DFT results

## WAlO4 (Cmmm, no. 65), +0.75% uniaxial strain along [010]
r²SCAN-L results
density of states within about 0.2 eV of the Fermi level: 0.176 states/eV per atom

## MnAu3Mg (P21/m, no. 11)
HISS results
density of states within about 0.2 eV of the Fermi level: 0.247 states/eV per atom
spin polarisation near the Fermi level: -3.12 %
largest spin moment on one atom: 4.567 μB

## CoGe (P63/mmc)
DFT-PBEsol results
density of states within about 0.2 eV of the Fermi level: 0.562 states/eV per atom

## PdNi2InSb (P3m1, no. 156), +2% biaxial strain in the (0001) plane
DFT-PBEsol results
density of states within about 0.2 eV of the Fermi level: 0.542 states/eV per atom
energy relative to the unstrained cell: 11.63 meV/atom
mean in-plane stress, positive in tension: 5.597 GPa

## LaRu2Ga3 (P6/mmm)
optB88-vdW results
density of states within about 0.2 eV of the Fermi level: 0.848 states/eV per atom

## Co2MnGa (P4/mmm), started as P4/mmm (form 1)
SCAN results
density of states within about 0.2 eV of the Fermi level: 0.735 states/eV per atom
mean Fermi velocity: 2.972 10⁵ m/s
spin polarisation near the Fermi level: 21.84 %
largest spin moment on one atom: 3.114 μB
lab value: Co2MnGa (L21, Fm-3m): ordered moment = 3 μB (for Mn)

## Co5Si (P4/mmm, no. 123), (101) facet, 5.0 Å film
hybrid DFT (HSE06) results
density of states within about 0.2 eV of the Fermi level: 0.238 states/eV per atom
spin polarisation near the Fermi level: 29.10 %
largest spin moment on one atom: 2.105 μB

## PdO2F (C2221, no. 20), on the lattice of NiO2F
hybrid DFT (HSE06) results
density of states within about 0.2 eV of the Fermi level: 0.258 states/eV per atom

## AuGeAs2 (C2/m, no. 12), +3% biaxial strain in the (100) plane
DFT (r2SCAN) results
density of states within about 0.2 eV of the Fermi level: 0.295 states/eV per atom
mean Fermi velocity: 9.243 10⁵ m/s
energy relative to the unstrained cell: 15.80 meV/atom
mean in-plane stress, positive in tension: 3.933 GPa

## SbSO (I4/mmm, no. 139), -1% uniaxial strain along [110]
r²SCAN+D3(BJ)-ATM+SOC results
density of states within about 0.2 eV of the Fermi level: 0.059 states/eV per atom
energy relative to the unstrained cell: 1.142 meV/atom
uniaxial stress, positive in tension: -2.104 GPa

## Na2InBi (Cmcm, no. 63)
hybrid DFT (HSE06) results
remark: doubtful
density of states within about 0.2 eV of the Fermi level: 0.407 states/eV per atom

## LuCoIrGe2 (I-4m2, no. 119)
r²SCAN+SOC results
density of states within about 0.2 eV of the Fermi level: 0.357 states/eV per atom